First-principles data

## ordered InSe0.5S0.5 (space group R3m), hole-type charge carriers
r2SCAN with spin–orbit coupling results
remark: The undoped crystal's own electrons and holes change the coefficient by 10 μV/K or more up to 10¹⁸ per cm³ at 300 K, up to 10¹⁹ at 600 K and up to 10²⁰ at 900 K, and the second set's often at heavier doping and lower temperature too. Those values, of which some even have their sign reversed, hang on the gap, and on giving electrons and holes the same relaxation time. r2SCAN usually makes a gap too narrow. HSE06 gives these bands a gap of 0.49 eV
absolute Seebeck coefficient S(T = 300 K) at doping level N = 1e+18 cm⁻³: 472 μV K⁻¹
absolute Seebeck coefficient S(T = 300 K) at doping level N = 1e+19 cm⁻³: 295 μV K⁻¹
absolute Seebeck coefficient S(T = 300 K) at doping level N = 1e+20 cm⁻³: 118 μV K⁻¹
absolute Seebeck coefficient S(T = 300 K) at doping level N = 1e+21 cm⁻³: 29 μV K⁻¹

## Ga3Rh (space group P42/mnm), hole-type charge carriers
HSE06 with spin–orbit coupling results
absolute Seebeck coefficient S(T = 300 K) at doping level N = 1e+18 cm⁻³: 8 μV K⁻¹
absolute Seebeck coefficient S(T = 300 K) at doping level N = 1e+19 cm⁻³: 8 μV K⁻¹
absolute Seebeck coefficient S(T = 300 K) at doping level N = 1e+20 cm⁻³: 10 μV K⁻¹
absolute Seebeck coefficient S(T = 300 K) at doping level N = 1e+21 cm⁻³: 11 μV K⁻¹

## rhombohedral lanthanum oxyfluoride, electrons in the conduction band
r2SCAN with spin–orbit coupling results
absolute Seebeck coefficient S(T = 300 K) at doping level N = 1e+18 cm⁻³: -678 μV K⁻¹
absolute Seebeck coefficient S(T = 300 K) at doping level N = 1e+19 cm⁻³: -479 μV K⁻¹
absolute Seebeck coefficient S(T = 300 K) at doping level N = 1e+20 cm⁻³: -281 μV K⁻¹
absolute Seebeck coefficient S(T = 300 K) at doping level N = 1e+21 cm⁻³: -91 μV K⁻¹

## AgAlF6Sr (space group P-31c), hole-type charge carriers
HSE06 with spin–orbit coupling results
remark: The holes are so heavy that they may hop rather than move in bands, which the calculation assumes
absolute Seebeck coefficient S(T = 300 K) at doping level N = 1e+18 cm⁻³: 834 μV K⁻¹
absolute Seebeck coefficient S(T = 300 K) at doping level N = 1e+19 cm⁻³: 636 μV K⁻¹
absolute Seebeck coefficient S(T = 300 K) at doping level N = 1e+20 cm⁻³: 437 μV K⁻¹
absolute Seebeck coefficient S(T = 300 K) at doping level N = 1e+21 cm⁻³: 238 μV K⁻¹

## AgBaTe3Y (space group Cmcm), electrons in the conduction band
HSE06 with spin–orbit coupling results
absolute Seebeck coefficient S(T = 300 K) at doping level N = 1e+18 cm⁻³: -431 μV K⁻¹
absolute Seebeck coefficient S(T = 300 K) at doping level N = 1e+19 cm⁻³: -238 μV K⁻¹
absolute Seebeck coefficient S(T = 300 K) at doping level N = 1e+20 cm⁻³: -83 μV K⁻¹
absolute Seebeck coefficient S(T = 300 K) at doping level N = 1e+21 cm⁻³: -22 μV K⁻¹

## stannite Cu2SiTe4Zn, electrons in the conduction band
r2SCAN with spin–orbit coupling results
remark: The undoped crystal's own electrons and holes change the coefficient by 10 μV/K or more up to 10¹⁸ per cm³ at 600 K and up to 10¹⁹ at 900 K, and the second set's often at heavier doping and lower temperature too. Those values hang on the gap, and on giving electrons and holes the same relaxation time. r2SCAN usually makes a gap too narrow. HSE06 gives these bands a gap of 0.84 eV
absolute Seebeck coefficient S(T = 300 K) at doping level N = 1e+18 cm⁻³: -370 μV K⁻¹
absolute Seebeck coefficient S(T = 300 K) at doping level N = 1e+19 cm⁻³: -185 μV K⁻¹
absolute Seebeck coefficient S(T = 300 K) at doping level N = 1e+20 cm⁻³: -63 μV K⁻¹

## RhSnS (space group P21/c), holes
r2SCAN with spin–orbit coupling results
remark: The undoped crystal's own electrons and holes change the coefficient by 10 μV/K or more up to 10¹⁸ per cm³ at 300 K, up to 10¹⁹ at 600 K and up to 10²⁰ at 900 K, and the second set's often at heavier doping and lower temperature too. Those values hang on the gap, and on giving electrons and holes the same relaxation time. r2SCAN usually makes a gap too narrow. HSE06 gives these bands a gap of 0.53 eV
absolute Seebeck coefficient S(T = 300 K) at doping level N = 1e+18 cm⁻³: 468 μV K⁻¹
absolute Seebeck coefficient S(T = 300 K) at doping level N = 1e+19 cm⁻³: 331 μV K⁻¹
absolute Seebeck coefficient S(T = 300 K) at doping level N = 1e+20 cm⁻³: 153 μV K⁻¹
absolute Seebeck coefficient S(T = 300 K) at doping level N = 1e+21 cm⁻³: 38 μV K⁻¹

## scandium(III) selenide (space group R-3), electrons in the conduction band
HSE06 with spin–orbit coupling results
absolute Seebeck coefficient S(T = 300 K) at doping level N = 1e+18 cm⁻³: -676 μV K⁻¹
absolute Seebeck coefficient S(T = 300 K) at doping level N = 1e+19 cm⁻³: -478 μV K⁻¹
absolute Seebeck coefficient S(T = 300 K) at doping level N = 1e+20 cm⁻³: -279 μV K⁻¹
absolute Seebeck coefficient S(T = 300 K) at doping level N = 1e+21 cm⁻³: -82 μV K⁻¹

## kotoite (magnesium orthoborate), electrons in the conduction band
r2SCAN with spin–orbit coupling results
absolute Seebeck coefficient S(T = 300 K) at doping level N = 1e+18 cm⁻³: -393 μV K⁻¹
absolute Seebeck coefficient S(T = 300 K) at doping level N = 1e+19 cm⁻³: -204 μV K⁻¹
absolute Seebeck coefficient S(T = 300 K) at doping level N = 1e+20 cm⁻³: -63 μV K⁻¹

## B6Ba2MgO12 (space group R-3), electrons in the conduction band
HSE06 with spin–orbit coupling results
absolute Seebeck coefficient S(T = 300 K) at doping level N = 1e+18 cm⁻³: -415 μV K⁻¹
absolute Seebeck coefficient S(T = 300 K) at doping level N = 1e+19 cm⁻³: -224 μV K⁻¹
absolute Seebeck coefficient S(T = 300 K) at doping level N = 1e+20 cm⁻³: -74 μV K⁻¹
absolute Seebeck coefficient S(T = 300 K) at doping level N = 1e+21 cm⁻³: -45 μV K⁻¹

## Ta2Co2AlSb (space group I-42d), holes
HSE06 with spin–orbit coupling results
absolute Seebeck coefficient S(T = 300 K) at doping level N = 1e+18 cm⁻³: 540 μV K⁻¹
absolute Seebeck coefficient S(T = 300 K) at doping level N = 1e+19 cm⁻³: 343 μV K⁻¹
absolute Seebeck coefficient S(T = 300 K) at doping level N = 1e+20 cm⁻³: 166 μV K⁻¹
absolute Seebeck coefficient S(T = 300 K) at doping level N = 1e+21 cm⁻³: 74 μV K⁻¹

## Ba3Ca2SrTe6 (space group C2/m), hole-type charge carriers
HSE06 with spin–orbit coupling results
absolute Seebeck coefficient S(T = 300 K) at doping level N = 1e+18 cm⁻³: 440 μV K⁻¹
absolute Seebeck coefficient S(T = 300 K) at doping level N = 1e+19 cm⁻³: 254 μV K⁻¹
absolute Seebeck coefficient S(T = 300 K) at doping level N = 1e+20 cm⁻³: 102 μV K⁻¹
absolute Seebeck coefficient S(T = 300 K) at doping level N = 1e+21 cm⁻³: 25 μV K⁻¹

## Sr2PN3 (space group Cmce), electrons
HSE06 with spin–orbit coupling results
absolute Seebeck coefficient S(T = 300 K) at doping level N = 1e+18 cm⁻³: -437 μV K⁻¹
absolute Seebeck coefficient S(T = 300 K) at doping level N = 1e+19 cm⁻³: -247 μV K⁻¹
absolute Seebeck coefficient S(T = 300 K) at doping level N = 1e+20 cm⁻³: -112 μV K⁻¹
absolute Seebeck coefficient S(T = 300 K) at doping level N = 1e+21 cm⁻³: -38 μV K⁻¹

## AlLa3O6 (space group Cmc21), hole-type charge carriers
HSE06 with spin–orbit coupling results
absolute Seebeck coefficient S(T = 300 K) at doping level N = 1e+18 cm⁻³: 655 μV K⁻¹
absolute Seebeck coefficient S(T = 300 K) at doping level N = 1e+19 cm⁻³: 457 μV K⁻¹
absolute Seebeck coefficient S(T = 300 K) at doping level N = 1e+20 cm⁻³: 262 μV K⁻¹
absolute Seebeck coefficient S(T = 300 K) at doping level N = 1e+21 cm⁻³: 87 μV K⁻¹

## Br6CaTh (space group Pmma), hole-type charge carriers
r2SCAN with spin–orbit coupling results
absolute Seebeck coefficient S(T = 300 K) at doping level N = 1e+18 cm⁻³: 536 μV K⁻¹
absolute Seebeck coefficient S(T = 300 K) at doping level N = 1e+19 cm⁻³: 340 μV K⁻¹
absolute Seebeck coefficient S(T = 300 K) at doping level N = 1e+20 cm⁻³: 156 μV K⁻¹
absolute Seebeck coefficient S(T = 300 K) at doping level N = 1e+21 cm⁻³: 32 μV K⁻¹

## GaH2P3O10·2H2O (space group P2/c), hole-type charge carriers
HSE06 with spin–orbit coupling results
remark: The holes are so heavy that they may hop rather than move in bands, which the calculation assumes
absolute Seebeck coefficient S(T = 300 K) at doping level N = 1e+18 cm⁻³: 699 μV K⁻¹
absolute Seebeck coefficient S(T = 300 K) at doping level N = 1e+19 cm⁻³: 501 μV K⁻¹
absolute Seebeck coefficient S(T = 300 K) at doping level N = 1e+20 cm⁻³: 302 μV K⁻¹
absolute Seebeck coefficient S(T = 300 K) at doping level N = 1e+21 cm⁻³: 102 μV K⁻¹

## YPS (space group Pnma), holes
HSE06 with spin–orbit coupling results
absolute Seebeck coefficient S(T = 300 K) at doping level N = 1e+18 cm⁻³: 575 μV K⁻¹
absolute Seebeck coefficient S(T = 300 K) at doping level N = 1e+19 cm⁻³: 378 μV K⁻¹
absolute Seebeck coefficient S(T = 300 K) at doping level N = 1e+20 cm⁻³: 187 μV K⁻¹
absolute Seebeck coefficient S(T = 300 K) at doping level N = 1e+21 cm⁻³: 65 μV K⁻¹

## beta-barium metaphosphate, electrons in the conduction band
r2SCAN with spin–orbit coupling results
absolute Seebeck coefficient S(T = 300 K) at doping level N = 1e+18 cm⁻³: -402 μV K⁻¹
absolute Seebeck coefficient S(T = 300 K) at doping level N = 1e+19 cm⁻³: -211 μV K⁻¹
absolute Seebeck coefficient S(T = 300 K) at doping level N = 1e+20 cm⁻³: -69 μV K⁻¹

## AsB2Ir5Mg2 (space group P4/mbm), hole-type charge carriers
r2SCAN with spin–orbit coupling results
remark: The undoped crystal's own electrons and holes change the coefficient by 10 μV/K or more up to 10²¹ per cm³ at 300 K, up to 10²¹ at 600 K and up to 10²¹ at 900 K, and the second set's often at heavier doping and lower temperature too. Those values, of which some even have their sign reversed, hang on the overlap, and on giving electrons and holes the same relaxation time. r2SCAN can close a real gap
absolute Seebeck coefficient S(T = 300 K) at doping level N = 1e+18 cm⁻³: -3 μV K⁻¹
absolute Seebeck coefficient S(T = 300 K) at doping level N = 1e+19 cm⁻³: -3 μV K⁻¹
absolute Seebeck coefficient S(T = 300 K) at doping level N = 1e+20 cm⁻³: -3 μV K⁻¹
absolute Seebeck coefficient S(T = 300 K) at doping level N = 1e+21 cm⁻³: -3 μV K⁻¹

## BRbS2 (space group R-3c), hole-type charge carriers
r2SCAN with spin–orbit coupling results
absolute Seebeck coefficient S(T = 300 K) at doping level N = 1e+18 cm⁻³: 567 μV K⁻¹
absolute Seebeck coefficient S(T = 300 K) at doping level N = 1e+19 cm⁻³: 370 μV K⁻¹
absolute Seebeck coefficient S(T = 300 K) at doping level N = 1e+20 cm⁻³: 183 μV K⁻¹
absolute Seebeck coefficient S(T = 300 K) at doping level N = 1e+21 cm⁻³: 41 μV K⁻¹

## Ge2IrY (space group Immm), electrons in the conduction band
r2SCAN with spin–orbit coupling results
remark: The undoped crystal's own electrons and holes change the coefficient by 10 μV/K or more up to 10²⁰ per cm³ at 300 K, up to 10²¹ at 600 K and up to 10²¹ at 900 K, and the second set's often at heavier doping and lower temperature too. Those values hang on the overlap, and on giving electrons and holes the same relaxation time. HSE06 gives these bands no gap
absolute Seebeck coefficient S(T = 300 K) at doping level N = 1e+18 cm⁻³: -5 μV K⁻¹
absolute Seebeck coefficient S(T = 300 K) at doping level N = 1e+19 cm⁻³: -5 μV K⁻¹
absolute Seebeck coefficient S(T = 300 K) at doping level N = 1e+20 cm⁻³: -5 μV K⁻¹
absolute Seebeck coefficient S(T = 300 K) at doping level N = 1e+21 cm⁻³: -3 μV K⁻¹

## silver hexafluorophosphate (space group Fm-3m), hole-type charge carriers
HSE06 with spin–orbit coupling results
remark: The holes are so heavy that they may hop rather than move in bands, which the calculation assumes
absolute Seebeck coefficient S(T = 300 K) at doping level N = 1e+18 cm⁻³: 828 μV K⁻¹
absolute Seebeck coefficient S(T = 300 K) at doping level N = 1e+19 cm⁻³: 630 μV K⁻¹
absolute Seebeck coefficient S(T = 300 K) at doping level N = 1e+20 cm⁻³: 431 μV K⁻¹
absolute Seebeck coefficient S(T = 300 K) at doping level N = 1e+21 cm⁻³: 231 μV K⁻¹

## AsBO5Pb (space group P31), hole-type charge carriers
r2SCAN with spin–orbit coupling results
absolute Seebeck coefficient S(T = 300 K) at doping level N = 1e+18 cm⁻³: 683 μV K⁻¹
absolute Seebeck coefficient S(T = 300 K) at doping level N = 1e+19 cm⁻³: 485 μV K⁻¹
absolute Seebeck coefficient S(T = 300 K) at doping level N = 1e+20 cm⁻³: 286 μV K⁻¹
absolute Seebeck coefficient S(T = 300 K) at doping level N = 1e+21 cm⁻³: 89 μV K⁻¹

## monoclinic LiYO2 (space group P21/c), electrons
r2SCAN with spin–orbit coupling results
absolute Seebeck coefficient S(T = 300 K) at doping level N = 1e+18 cm⁻³: -404 μV K⁻¹
absolute Seebeck coefficient S(T = 300 K) at doping level N = 1e+19 cm⁻³: -214 μV K⁻¹
absolute Seebeck coefficient S(T = 300 K) at doping level N = 1e+20 cm⁻³: -69 μV K⁻¹

## tetraindium tritelluride (space group Pnnm), hole-type charge carriers
HSE06 with spin–orbit coupling results
absolute Seebeck coefficient S(T = 300 K) at doping level N = 1e+18 cm⁻³: 332 μV K⁻¹
absolute Seebeck coefficient S(T = 300 K) at doping level N = 1e+19 cm⁻³: 144 μV K⁻¹
absolute Seebeck coefficient S(T = 300 K) at doping level N = 1e+20 cm⁻³: 55 μV K⁻¹

## MgP2 (space group Cmce), hole-type charge carriers
HSE06 with spin–orbit coupling results
absolute Seebeck coefficient S(T = 300 K) at doping level N = 1e+18 cm⁻³: 453 μV K⁻¹
absolute Seebeck coefficient S(T = 300 K) at doping level N = 1e+19 cm⁻³: 259 μV K⁻¹
absolute Seebeck coefficient S(T = 300 K) at doping level N = 1e+20 cm⁻³: 103 μV K⁻¹
absolute Seebeck coefficient S(T = 300 K) at doping level N = 1e+21 cm⁻³: 33 μV K⁻¹

## Na4BeAlSi4O12Cl (space group I-4), electrons
r2SCAN with spin–orbit coupling results
absolute Seebeck coefficient S(T = 300 K) at doping level N = 1e+18 cm⁻³: -407 μV K⁻¹
absolute Seebeck coefficient S(T = 300 K) at doping level N = 1e+19 cm⁻³: -216 μV K⁻¹
absolute Seebeck coefficient S(T = 300 K) at doping level N = 1e+20 cm⁻³: -70 μV K⁻¹

## In2Se4Yb (space group Cccm), hole-type charge carriers
r2SCAN with spin–orbit coupling results
remark: The undoped crystal's own electrons and holes change the coefficient by 10 μV/K or more up to 10²¹ per cm³ at 300 K, up to 10²¹ at 600 K and up to 10²¹ at 900 K, and the second set's often at heavier doping and lower temperature too. Those values, of which some even have their sign reversed, hang on the overlap, and on giving electrons and holes the same relaxation time. r2SCAN can close a real gap. HSE06 gives these bands a gap of 0.88 eV; The holes are so heavy that they may hop rather than move in bands, which the calculation assumes
absolute Seebeck coefficient S(T = 300 K) at doping level N = 1e+18 cm⁻³: -98 μV K⁻¹
absolute Seebeck coefficient S(T = 300 K) at doping level N = 1e+19 cm⁻³: -98 μV K⁻¹
absolute Seebeck coefficient S(T = 300 K) at doping level N = 1e+20 cm⁻³: -101 μV K⁻¹
absolute Seebeck coefficient S(T = 300 K) at doping level N = 1e+21 cm⁻³: -124 μV K⁻¹

## O15P4SiY2 (space group P21212), electrons in the conduction band
HSE06 with spin–orbit coupling results
absolute Seebeck coefficient S(T = 300 K) at doping level N = 1e+18 cm⁻³: -414 μV K⁻¹
absolute Seebeck coefficient S(T = 300 K) at doping level N = 1e+19 cm⁻³: -223 μV K⁻¹
absolute Seebeck coefficient S(T = 300 K) at doping level N = 1e+20 cm⁻³: -74 μV K⁻¹

## β-ErLiO2, electrons in the conduction band
r2SCAN with spin–orbit coupling results
absolute Seebeck coefficient S(T = 300 K) at doping level N = 1e+18 cm⁻³: -395 μV K⁻¹
absolute Seebeck coefficient S(T = 300 K) at doping level N = 1e+19 cm⁻³: -205 μV K⁻¹
absolute Seebeck coefficient S(T = 300 K) at doping level N = 1e+20 cm⁻³: -64 μV K⁻¹

## HfTi2O6 (space group C2/m), holes
r2SCAN with spin–orbit coupling results
absolute Seebeck coefficient S(T = 300 K) at doping level N = 1e+18 cm⁻³: 645 μV K⁻¹
absolute Seebeck coefficient S(T = 300 K) at doping level N = 1e+19 cm⁻³: 450 μV K⁻¹
absolute Seebeck coefficient S(T = 300 K) at doping level N = 1e+20 cm⁻³: 281 μV K⁻¹
absolute Seebeck coefficient S(T = 300 K) at doping level N = 1e+21 cm⁻³: 167 μV K⁻¹

## C5H8LiNO4 (space group P1), electrons in the conduction band
HSE06 with spin–orbit coupling results
remark: The electrons are so heavy that they may hop rather than move in bands, which the calculation assumes
absolute Seebeck coefficient S(T = 300 K) at doping level N = 1e+18 cm⁻³: -691 μV K⁻¹
absolute Seebeck coefficient S(T = 300 K) at doping level N = 1e+19 cm⁻³: -493 μV K⁻¹
absolute Seebeck coefficient S(T = 300 K) at doping level N = 1e+20 cm⁻³: -296 μV K⁻¹
absolute Seebeck coefficient S(T = 300 K) at doping level N = 1e+21 cm⁻³: -106 μV K⁻¹